r2SCAN predicts that SnBaP2S6 (No. 4) has a unit cell volume (20 atoms) of 509.4 Å³.
PBEsol predicts that rhombohedral GaLaO3 has a unit cell volume (hexagonal axes, 30 atoms) of 351.1 Å³.
PET-OMat-S (machine-learned potential) predicts that Sb3Ga2P3As2 (No. 160) has a unit cell volume (hexagonal axes) of 878.4 Å³, a number of atoms in the cell of 30 and a volume per atom of 29.28 Å³.
HSE06 predicts that SrBiO2I (Cmcm) has a unit cell volume (20 atoms) of 466.8 Å³.
r2SCAN+SOC gives SnTlCsCl5Br (No. 44) a unit cell volume (18 atoms) of 559.2 Å³.
MACE-MPA-0 (machine-learned potential) predicts that SiGe (No. 53) has a unit cell volume of 173.9 Å³, a number of formula units Z of 4 and a volume per atom of 21.73 Å³.
PET-MAD-S 1.6 (machine-learned potential) predicts that Mg6SeS2Te3 (No. 157) has a unit cell volume of 341.4 Å³ and a number of formula units Z of 1.
PET-MAD-S 1.6 (machine-learned potential) gives alumotantite (TaAlO4) a unit cell volume (Z = 4) of 240.5 Å³.
LDA predicts that GeSi2 (P-3m1) has a unit cell volume (6 atoms) of 121.6 Å³ and a volume per atom of 20.26 Å³.
rev-vdW-DF2 predicts that AuCuPd2V6 (No. 38) has a unit cell volume of 279.2 Å³, a number of atoms in the cell of 20 and a volume per atom of 13.96 Å³.
MACE-MPA-0 (machine-learned potential) gives SnLaLi2 (No. 225) a unit cell volume (Z = 4) of 343.4 Å³.
PBEsol predicts that NbAs (No. 109) has a unit cell volume (Z = 4) of 137.1 Å³.